## cubic HfW4Zr (F-43m)
Eliashberg theory (on r2SCAN's linear response, with PBEsol's spin-orbit correction) results
linear specific heat coefficient γel (r2SCAN, incl. any SOC correction): 6.74 mJ/(mol K²)
anisotropic Eliashberg Tc (r2SCAN, with any spin-orbit correction): 0.0 K
total EPC strength: 0.20
isotropic Eliashberg Tc: 0.0 K
λ × mean-squared phonon energy from r2SCAN (SOC correction included, if any): 72 meV²
Allen-Dynes logarithmic average frequency ωln (r2SCAN, any SOC correction included): 17.5 meV

## cubic Al2CNb3 (P4132)
r2SCAN with the coupling to phonons results
linear specific heat coefficient γel (r2SCAN, incl. any SOC correction): 5.37 mJ/(mol K²)

## orthorhombic SbSc3Te2 (Immm)
Eliashberg theory (on r2SCAN's linear response, with PBEsol's spin-orbit correction) results
linear specific heat coefficient γel (r2SCAN, incl. any SOC correction): 12.38 mJ/(mol K²)
anisotropic Eliashberg Tc (r2SCAN, with any spin-orbit correction): 0.2 K
total EPC strength: 0.38
isotropic Eliashberg Tc: 0.2 K
London magnetic penetration depth of the defect-free crystal (r2SCAN plus any SOC correction): 56 nm
intrinsic coherence length ξ0 (r²SCAN, SOC-corrected where applicable): 2812 nm

## IrPt (R-3m)
Eliashberg theory (on r2SCAN's linear response, with PBEsol's spin-orbit correction) results
linear specific heat coefficient γel (r2SCAN, incl. any SOC correction): 8.81 mJ/(mol K²)
anisotropic Eliashberg Tc (r2SCAN, with any spin-orbit correction): 1.4 K
total EPC strength: 0.50
Tc from the isotropic Eliashberg equations using r2SCAN with any SOC correction applied: 1.1 K
London magnetic penetration depth of the defect-free crystal (r2SCAN plus any SOC correction): 35 nm
intrinsic coherence length ξ0 (r²SCAN, SOC-corrected where applicable): 376 nm